wurtzite InP (P63mc), (11-20) surface, 8.3 Å film | DFT (PBE) (remark: doubtful: it includes the strain energy of another functional's geometry) | surface energy per unit area 0.51 J m⁻²; vs measured: InP (F-43m): surface energy 0.86 J/m² ((110) face, fracture surface energy)
In₂NP(112̄0) (P3m1), d_slab = 9.7 Å | WC (remark: doubtful: it includes the strain energy of another functional's geometry) | surface energy per unit area 0.50 J m⁻²
CoNiGeSi₃(112̄0) (R3m), d_slab = 7.7 Å | DFT (PBE) | surface energy per unit area 1.28 J m⁻²
rhombohedral lanthanum gallium oxide(101̄1) | r2SCAN meta-GGA | surface energy per unit area 1.48 J m⁻²
Ru2TiSb (I4/mmm), (100) surface | r2SCAN+rVV10 | surface energy per unit area 1.45 J m⁻²
Ti3NbAl2 (I4/mmm), (001) surface | r2SCAN meta-GGA | surface energy per unit area 2.00 J m⁻²
fluorite-type Al₂Cu(110) (Fm3̄m), d_slab = 4.1 Å | r2SCAN meta-GGA | surface energy per unit area 1.39 J m⁻²
D022 TaPd₃(112) | r2SCAN+rVV10 | surface energy per unit area 2.38 J m⁻²